DFT results

formula	space group	case	functional	surface ionisation energy [eV]
orthorhombic Pb<sub>2</sub>CdUO<sub>8</sub> (lead cadmium uranium oxide)	#47	(211) slab	r2SCAN meta-GGA	5.33